{"formula": "monoclinic LiSrBO3", "sg": "P21/c, no. 14", "xc": "PBE+D3", "unit cell volume (24 atoms) [Å³]": 280.8}
{"formula": "orthorhombic W2C", "sg": "Pnma, no. 62", "xc": "r²SCAN", "unit cell volume [Å³]": 149.7, "number of formula units Z": 4, "volume per atom [Å³]": 12.47}